{"compound": "Ho2ReB6", "space_group": "Pbam", "method": "r2SCAN", "Ho 5d contribution to N(EF) in states per eV per Ho atom": 0.15, "Re 5d contribution to N(EF) in states per eV per Re atom": 0.80, "B 2p contribution to N(EF) in states per eV per B atom": 0.083}
{"compound": "indium tin telluride (InSnTe)", "space_group": "R3̄m, #166", "method": "r2SCAN", "magnetization M [μB/atom]": 0.0}
{"compound": "Sr₂NH (strontium nitride hydride)", "space_group": "R3̄m, #166", "method": "r2SCAN", "E_above_hull [meV/atom]": 0.0, "energy of cohesion [eV atom⁻¹]": 3.44, "calculated density [g cm⁻³]": 3.99}
{"compound": "WRh₃/AlGaN₂(101̄0) interface", "method": "r2SCAN with HSE06 band edges", "remark": "this method failed its lab check", "electron barrier height [eV]": 2.21, "hole barrier height [eV]": 1.98}
{"compound": "lanthanum tin nitride (La₆Sn₃N₂)", "space_group": "I4/mmm, #139", "method": "r2SCAN", "reflectivity (450 nm) [%]": 41, "reflectivity (550 nm) [%]": 38, "reflectivity (633 nm) [%]": 40, "reflectivity (650 nm) [%]": 40}
{"compound": "AlBr₅H₂", "space_group": "P1, #1", "method": "HSE06+D3", "remark": "without LO-TO splitting", "ω_max(Γ) [cm^-1]": 2520}
{"compound": "strontium tin vanadium oxide (SrSnV₂O₈)", "space_group": "C2/c, #15", "system": "tin-on-vanadium antisite defect", "method": "r2SCAN with HSE06 band edges", "(0/-1) level relative to the valence band maximum [eV]": 1.77, "(0/-1) level's depth below the conduction band minimum [eV]": 3.08}
{"compound": "magnesium yttrium carbide (MgY₃C)", "space_group": "Pm3̄m, #221", "method": "AM05", "average volume per atom [A^3/atom]": 24}
{"compound": "Ti6VNi5", "space_group": "P2/m", "method": "r2SCAN", "saturation magnetisation μ_0M_s [T]": 0.038, "spin polarization at EF [%]": 39}
{"compound": "Ta₂Au₂In intermetallic", "space_group": "I4/mmm, #139", "method": "PBEsol", "DOS near EF (about ±0.2 eV) [states/eV per atom]": 0.859, "unscreened plasma energy averaged over polarisation directions [eV]": 5.319, "in-plane Drude plasma frequency [eV]": 5.800, "unscreened plasma frequency along c [eV]": 4.195, "(ρλ)_avg over directions [10⁻¹⁶ Ω m²]": 8.921, "ab-plane ρ × λ [10⁻¹⁶ Ω m²]": 7.623}
{"compound": "SiO₂(001) [P4₁2₁2] deposited on cubic Xe(100)", "method": "r2SCAN+rVV10", "shortest nearest-neighbour distance across the interface [Å]": 2.64}
{"compound": "nickel zirconium sulfide (Ni₂Zr₃S₆)", "space_group": "P31m, #157", "method": "r2SCAN+rVV10", "magnetization M [μB/atom]": 0.0}
{"compound": "CuNi₄Zn₅ intermetallic", "space_group": "P4/mmm, #123", "method": "MACE-MPA-0 (machine-learned potential)", "formation energy from the elements [eV atom⁻¹]": -0.2}
{"compound": "Ti₆FeIn₂ intermetallic", "space_group": "Amm2, #38", "method": "r2SCAN", "plasma energy [eV]": 1.05, "r.m.s. Fermi speed [×10⁵ m/s]": 0.99, "ρ0λ product [×10⁻¹⁶ Ω m²]": 48.2, "plasma frequency along the direction where it is lowest [eV]": 0.87, "largest principal plasma frequency [eV]": 1.16, "product of resistivity and electron mean free path along the most favourable axis [×10⁻¹⁶ Ω m²]": 40.4}
{"compound": "tantalum cobalt boride (TaCo₂B₂)", "space_group": "I4/mmm, #139", "system": "-2.25% isotropic strain within the (110) plane", "method": "HSE06", "remark": "without LO-TO splitting", "ω_max(Γ) [cm^-1]": 725}
{"compound": "sodium tungsten molybdenum oxide (Na₂WMoO₆)", "space_group": "P2₁/c, #14", "method": "r2SCAN+U", "average Na Bader charge [e]": 0.89, "average W Bader charge [e]": 3.18, "average Mo Bader charge [e]": 2.45, "average O Bader charge [e]": -1.24}